Formula; Symmetry; Theory; Result
cubic GaAs; -; LDA; "volume of the unit cell 178.7 Å³; number of formula units Z 4; volume per atom 22.34 Å³"
tetragonal ThP2S6; P42/m; r2SCAN+rVV10; unit cell volume (Z = 2) 470.9 Å³